Pd₃TaTeSe₇ [#6], ε_[001] = -1.2%, uniaxial by r²SCAN+D3(BJ) => mean density of states in a window of roughly ±0.4 eV centred on EF 0.396 states/eV per atom
hafnium titanium oxide HfTi₂O [#65] by r²SCAN (remark: without LO-TO splitting) => highest Γ-point phonon frequency 543 cm-1
YNbPd₂Sn₂ intermetallic [#31] by r²SCAN+SOC (remark: The undoped crystal's own electrons and holes change the coefficient by 10 μV/K or more up to 10¹⁹ per cm³ at 600 K and up to 10²⁰ at 900 K, and the second set's often at heavier doping and lower temperature too. Those values, of which some even have their sign reversed, hang on the gap, and on giving electrons and holes the same relaxation time. HSE06 gives these bands a gap of 0.54 eV) => intrinsic a-axis conductivity normalised by the relaxation time τ at 300 K 0.00047 ×10¹⁸ per Ω m s, intrinsic a-axis conductivity normalised by the relaxation time τ at 600 K 0.12 ×10¹⁸ per Ω m s, intrinsic a-axis conductivity normalised by the relaxation time τ at 900 K 0.95 ×10¹⁸ per Ω m s, intrinsic b-axis conductivity per unit relaxation time (σb/τ) at T = 300 K 0.00051 ×10¹⁸ per Ω m s, intrinsic b-axis conductivity per unit relaxation time (σb/τ) at T = 600 K 0.072 ×10¹⁸ per Ω m s, intrinsic b-axis conductivity per unit relaxation time (σb/τ) at T = 900 K 0.46 ×10¹⁸ per Ω m s
InRhS3 [R3c] by HSE06 => calculated band gap Eg 1.11 eV
Mn₆RuRh intermetallic [#123] by r²SCAN => plasma energy ħω_p 3.83 eV, r.m.s. Fermi speed 4.21 ×10⁵ m/s, bulk resistivity × electron mean free path 15.2 ×10⁻¹⁶ Ω m², ωp,min 3.10 eV, largest principal value of ωp 4.99 eV, best-axis ρλ 9.30 ×10⁻¹⁶ Ω m²
InSiTe₃ [#162], W_In, substituted fraction x = 1/6 by r²SCAN+D3(BJ) => lattice constant a 7.054 Å, lattice parameter c 7.156 Å, avg. dopant–NN distance (6 neighbors) 2.827 Å, relative variation of the volume per atom -1.238 %
Fe₂CoPtNi₂ intermetallic [#99], under biaxial strain of -1.6% in the (110) plane by r²SCAN+rVV10 => volume per atom 11.8 Å³ per atom
SrGeIrO₆ [#163] by r²SCAN => rigidity modulus 50.1 GPa, Young's modulus E 131 GPa, ν 0.31, ρ_calc 6.16 g cm⁻³, K 103 GPa, universal anisotropy index (5G_V/GR + KV/KR − 6) 1.0
Rh₃Ga₅ intermetallic [#2] by r²SCAN => elastic tensor component C24 22.1 GPa, elastic tensor component C25 5.5 GPa, elastic tensor component C26 -3.0 GPa, elastic tensor component C34 2.1 GPa, elastic tensor component C35 0.1 GPa, elastic tensor component C36 2.3 GPa
Fe₂Ni₃Pt intermetallic [#12] by r²SCAN => volume per atom 11.9 Å³ per atom
calcium palladium gallium phosphide Ca₂Pd₇GaP₃ [#119] by r²SCAN => spectral reflectance R(λ) at 450 nm 47 %, spectral reflectance R(λ) at 550 nm 54 %, spectral reflectance R(λ) at 633 nm 50 %, spectral reflectance R(λ) at 650 nm 50 %
ZrPd₂Pt₅ intermetallic [#139], (1 1 4) surface plane, terminated by ZrPd₂Pt₅ over ZrPd₂Pt₅ by r²SCAN => surface relaxation Δz of the outer Pd atoms (relative to the slab center, outward positive) -0.06 Å, surface relaxation Δz of the outer Zr atoms (relative to the slab center, outward positive) -0.02 Å
Au3BiS4 [I-42m] by PET-OMAD-S (machine-learned potential) => volume per atom 23.7 Å³ per atom
hafnium tin tungsten selenide HfSnWSe₆ [#156] by r²SCAN+rVV10 => calculated minimum direct band gap 0.89 eV
silver tantalum tungsten oxide AgTaWO₆ [#146], for T = 300 K by r²SCAN => phonon frequency below which 50% of the heat is carried 103 cm-1, phonon frequency below which 90% of the heat is carried 323 cm-1
calcium bismuth vanadium oxide CaBi₆V₄O₂₀ [#2], Bi_Ca, under the most favorable growth conditions for the defect by r²SCAN with HSE06 band edges (remark: further charges may be stable) => energy of defect formation with the Fermi level at the gap centre -0.82 eV